Simulation summary

Formula & Space group & System & Theory & Result \\
\hline
InSiO$_{3}$ & P$\bar{3}$1m & T = 600 K & r2SCAN meta-GGA & median heat-carrier MFP 120 nm; median velocity of the phonons responsible for heat conduction 3.7 km s⁻¹; median relaxation time of heat-carrying phonons 23 ps \\
CaAgSn & P$\bar{6}$m2 & - & r2SCAN meta-GGA & unscreened free-electron (Drude) plasma energy 3.15 eV; minimum unscreened ħω_p over polarizations 2.21 eV; lowest-energy plasmon 12.08 eV; solar absorptance of an opaque sample 48 %; light transmittance τ$_{v}$ of a 10 nm layer 20 %; spectral width of the indefinite-permittivity range 0.00 eV \\